DFT results

At the PET-OMat-S (machine-learned potential) level, Sc2MnCuSi4 (Amm2) shows a unit cell volume (16 atoms) of 248.5 Å³.

At the DFT (r2SCAN) level, BaErCuS3 (Cmcm) shows a unit cell volume (Z = 4) of 545.3 Å³.

At the SevenNet-l3i5+D3(BJ) (machine-learned potential) level, ordered RbTa0.5Nb0.5O3 (I4mm) shows a unit cell volume of 333.4 Å³ and a number of atoms in the cell of 20.

According to MACE-MPA-0 (machine-learned potential), CoCu (C2/m) has a unit cell volume of 91.64 Å³ and a number of atoms in the cell of 8.

At the DFT (r2SCAN) level, BaV2Sb2 (P-1) shows a unit cell volume of 2168 Å³ and a number of formula units Z of 16.

At the vdW-DF-C09 level, Ge2SbGaTe5 (P3m1) shows a unit cell volume of 255.3 Å³ and a number of formula units Z of 1.

At the DFT (r2SCAN) level, Au3TaSe4 (Imm2) shows a unit cell volume of 938.0 Å³, a number of formula units Z of 4 and a volume per atom of 29.31 Å³.

At the DFT (r2SCAN) level, Ag2FeSiS4 (Pmn2_1) shows a unit cell volume (16 atoms) of 332.3 Å³ and a volume per atom of 20.77 Å³.

At the DFT (r2SCAN) level, skutterudite PrOs4As12 shows a unit cell volume (Z = 2) of 629.7 Å³.

At the DFT (r2SCAN) level, RbTe (Pbam) shows a unit cell volume of 322.8 Å³ and a number of atoms in the cell of 8.

At the DFT (r2SCAN) level, elpasolite K2LiAlF6 shows a unit cell volume of 477.6 Å³ and a number of formula units Z of 4.

At the SevenNet-0+D3(BJ) (machine-learned potential) level, Ba2AlTaO6 (Fm-3m) shows a unit cell volume of 513.4 Å³, a number of atoms in the cell of 40 and a volume per atom of 12.83 Å³.

According to DFT (r2SCAN), layered perovskite KLaTiO4 has a unit cell volume of 198.7 Å³ and a number of formula units Z of 2.

At the hybrid DFT (HSE06) level, Zr2As (P4/nmm) shows a unit cell volume (Z = 2) of 117.3 Å³.

According to PET-OMat-S (machine-learned potential), Mg2Sc2Ag3Zn (P-4m2) has a unit cell volume of 151.8 Å³, a number of atoms in the cell of 8 and a volume per atom of 18.97 Å³.

According to DFT (r2SCAN), ordered NaAsSe0.5S1.5 (P1) has a unit cell volume (16 atoms) of 390.9 Å³ and a volume per atom of 24.43 Å³.

At the DFT (PBE) level, RbGd2F7 (C2/m) shows a unit cell volume (20 atoms) of 295.0 Å³.

At the DFT (r2SCAN) level, Re2GeSi (P-6m2) shows a unit cell volume (4 atoms) of 58.96 Å³.

According to PET-OMAD-S (machine-learned potential), AuAgBiSe3 (P2_1/m) has a unit cell volume (Z = 2) of 281.0 Å³.

At the rVV10 level, Ge2Si3C5 (Imm2) shows a unit cell volume (20 atoms) of 253.2 Å³ and a volume per atom of 12.66 Å³.

At the PET-OMat-S (machine-learned potential) level, KRb3CdP2 (R3m) shows a unit cell volume (hexagonal axes) of 849.4 Å³ and a number of atoms in the cell of 21.

According to hybrid DFT (HSE06), MgLa2O4 (Cmce) has a unit cell volume (28 atoms) of 383.3 Å³.

At the r2SCAN+rVV10 level, HfWO5 (P4/nmm) shows a unit cell volume of 205.1 Å³ and a number of atoms in the cell of 14.

According to DFT (r2SCAN), Ti2FePt2CuAl2 (P-4m2) has a unit cell volume of 113.1 Å³ and a number of formula units Z of 1.

At the DFT (PBEsol) level, YSc2InN4 (I-4m2) shows a unit cell volume (16 atoms) of 197.3 Å³ and a volume per atom of 12.33 Å³.

At the PET-MAD-S 1.6 (machine-learned potential) level, Nb3Mo3Si2 (R32) shows a unit cell volume (hexagonal axes, 24 atoms) of 372.3 Å³.

At the MACE-MPA-0 (machine-learned potential) level, Mg3BN3 (P4/mmm) shows a unit cell volume of 76.30 Å³ and a number of formula units Z of 1.

According to DFT (r2SCAN), HgS (C2/c) has a unit cell volume (Z = 4) of 207.4 Å³.

At the DFT (PBE) level, TiIrAl2 (I-4m2) shows a unit cell volume of 119.4 Å³ and a number of atoms in the cell of 8.

According to DFT (r2SCAN), V5Si3 (I4/mcm) has a unit cell volume of 410.9 Å³, a number of formula units Z of 4 and a volume per atom of 12.84 Å³.

According to DFT (r2SCAN), Mn2Th3N6 (I4/mmm) has a unit cell volume (Z = 2) of 289.5 Å³.

At the r2SCAN+rVV10 level, AuGaTe2 (P1) shows a unit cell volume of 120.9 Å³ and a number of atoms in the cell of 4.